Computed values

| crystal | space group | case | functional | E_form (EF at midgap) [eV] |
|---|---|---|---|---|
| Zn₃BeTe₄ (zinc beryllium telluride) | I4̄2m | Te-on-Zn antisite, Wyckoff position 2a at (0, 0, 0), chemical potentials most favourable to the defect | r²SCAN+rVV10 with HSE06 band edges | 1.83 |